W$_{2}$NiRhB$_{2}$ (tungsten nickel rhodium boride) [Pmn2$_{1}$, No. 31] was studied in r²SCAN, where its E$_{form}$ equals -0.31 eV per atom.
Within HSE, Cu$_{2}$GeTe$_{3}$ (copper germanium telluride) [P31m, No. 157] (remark: doubtful: it includes the strain energy of another functional's geometry) is found to have an E$_{form}$ of -0.11 eV per atom. In the lab, Cu2GeTe3 (phase not stated) shows a formation enthalpy of -92 kJ/mol, or -0.159 eV/atom (298 K, EMF).